First-principles data

compound & symmetry & system & theory & mean distance to the nearest neighbour [Å] & mean distance from the Mo site to its 10 nearest neighbours [Å] \\
\hline
MoAlSi & Fdd2, orthorhombic & on the lattice of TaAlSi & r2SCAN & 2.618 & 2.754 \\